Simulation summary

SrAu2 (Fd-3m); SevenNet-l3i5 (machine-learned potential); unit cell volume: 566.0 Å³; number of formula units Z: 8; volume per atom: 23.59 Å³
Ca3Mg3N4 (P3m1); r2SCAN+rVV10; unit cell volume (Z = 1): 142.8 Å³
ZrTa2WC4 (Cmmm); PET-OMat-S (machine-learned potential); unit cell volume: 182.2 Å³; number of formula units Z: 2
Sr4SeTe3 (Cmmm); r2SCAN+rVV10; unit cell volume: 565.6 Å³; number of formula units Z: 2; volume per atom: 35.35 Å³
PtCoO2 (R-3m); PET-OMAD-S (machine-learned potential); unit cell volume (hexagonal axes): 120.8 Å³; number of formula units Z: 3
RbCrSb (P4/nmm); r2SCAN+rVV10; unit cell volume (6 atoms): 189.4 Å³; volume per atom: 31.57 Å³
CdHg2ZnS4 (Cm); rev-vdW-DF2; unit cell volume: 396.3 Å³; number of formula units Z: 2
Sr3NiO (Pm-3m); r2SCAN meta-GGA; unit cell volume (Z = 1): 129.0 Å³
cubic BaTiO3; optB88-vdW; unit cell volume (Z = 1): 64.99 Å³
AlGaSe2 (Cm); HSE06+D3(BJ); unit cell volume: 570.3 Å³; number of atoms in the cell: 24
Hf2GeSiO8 (Cmmm); MACE-MPA-0 (machine-learned potential); unit cell volume (24 atoms): 256.1 Å³
La4Zn4AsP3 (Imm2); PET-OMat-S (machine-learned potential); unit cell volume (24 atoms): 517.6 Å³; volume per atom: 21.57 Å³
GeTeSe4 (Cm); r2SCAN+rVV10; unit cell volume: 352.7 Å³; number of atoms in the cell: 12
AgNi2Ga (P4/mmm); r2SCAN+rVV10; unit cell volume: 50.59 Å³; number of formula units Z: 1
Ag2Sb (R-3m); PET-OMAD-S (machine-learned potential); unit cell volume (hexagonal axes, Z = 3): 180.0 Å³
Fe3O5 (Cmcm); r2SCAN+U; unit cell volume (32 atoms): 362.2 Å³
ScGeTe3 (R-3); r2SCAN+D4; unit cell volume (hexagonal axes): 942.0 Å³; number of formula units Z: 6; volume per atom: 31.40 Å³
V2Si2O7 (P-1); r2SCAN+U; unit cell volume (Z = 1): 118.8 Å³; volume per atom: 10.80 Å³
Li2BaGeO4 (I-42m); MACE-MPA-0 (machine-learned potential); unit cell volume (Z = 2): 216.0 Å³
BaPd2Zn2 (I4/mmm); r2SCAN meta-GGA; unit cell volume: 212.0 Å³; number of formula units Z: 2; volume per atom: 21.20 Å³
Cs2PbGa3F12 (R-3m); r2SCAN meta-GGA; unit cell volume (hexagonal axes): 889.9 Å³; number of formula units Z: 3; volume per atom: 16.48 Å³
RbNb3O8 (P21/m); r2SCAN meta-GGA; unit cell volume: 379.4 Å³; number of atoms in the cell: 24; volume per atom: 15.81 Å³
OsS2Br12 (C2/m); rVV10; unit cell volume (30 atoms): 943.3 Å³; volume per atom: 31.44 Å³
Al2PSb (P3m1); PET-MAD-S 1.6 (machine-learned potential); unit cell volume: 99.32 Å³; number of atoms in the cell: 4